First-principles data

AuScS2 [R3m, no. 160] / DFT (r2SCAN) / cell volume (hexagonal axes, 12 atoms) 246.8 Å³
Ti3InO [Cmcm, no. 63] / DFT (r2SCAN) / cell volume (20 atoms) 297.8 Å³ / volume per atom 14.89 Å³
ZrSc7Sn4 [I-42m, no. 121] / SOGGA / cell volume 548.9 Å³ / number of atoms in the cell 24 / volume per atom 22.87 Å³
Ba3Mg3CdAu4 [Cm] / DFT (r2SCAN) / cell volume (Z = 2) 601.2 Å³
Ta8SiGe3 [P422, no. 89] / TM / cell volume 197.2 Å³ / number of formula units Z 1
SrGeAs2O8 [C2/m] / MACE-MPA-0 (machine-learned potential) / cell volume (24 atoms) 333.8 Å³
Au2In [P63/mmc, no. 194] / PET-OMat-S (machine-learned potential) / cell volume 118.7 Å³ / number of atoms in the cell 6
SnZnO2 [P4/mmm, no. 123] / DFT-PBE / cell volume (4 atoms) 55.15 Å³
WSi [Pm-3m, no. 221] / PET-OMAD-S (machine-learned potential) / cell volume (Z = 1) 27.89 Å³ / volume per atom 13.94 Å³
NaBiS2 [R-3m, no. 166] / CHGNet 0.3.0 (machine-learned potential) / cell volume (hexagonal axes) 291.2 Å³ / number of atoms in the cell 12
Mg3(BO3)(CO3)(OH) [Cm, no. 8] / hybrid DFT (HSE06) / cell volume 482.6 Å³ / number of atoms in the cell 52 / volume per atom 9.280 Å³
TaP [P63/mmc] / DFT-PBEsol / cell volume (4 atoms) 75.39 Å³